Calculated properties

Compound  Symmetry  Method  Volume of the conventional unit cell [Å³]  Number of atoms in the cell  Volume per atom [Å³]
orthorhombic Ba₁₆LaCu₇TaTe₇O₄₈  #65  r²SCAN  2240  160  14.00